When Al<sub>2</sub>Se<sub>3</sub> (dialuminum triselenide) (Cc) (start: r²SCAN, carriers: holes) is calculated with G₀W₀@r2SCAN, the single-shot GW effective mass of holes in the lightest direction is 0.61 m_e, the hole mass m<sub>h</sub> at the G_0W_0 level (max. over directions) is 6.11 m_e, the hole DOS effective mass (G0W0) is 3.04 m_e, the assured G0W0 hole DOS effective mass is 2.19 m_e, the G0W0 Fermi surface complexity factor for holes is 2.8 and the assured p-type complexity factor calculated with G0W0 is 1.3.